DFT results

r2SCAN+rVV10 gives trigonal Rh3SBr7 [P3m1] a hole mass (in the ab plane) of 3.2 m_e and a hole mass (along c) of 5.7 m_e.